DFT results

Q: What does vdW-DF-cx give for pilsenite (Bi4Te3)?
A: The ρ_calc is 8.57 g/cm3 and the electronic DOS g(EF) is 0.02 per eV per atom.
Measurements on Bi4Te3 (R-3m) find a density of 8.45 g/cm³ (pilsenite).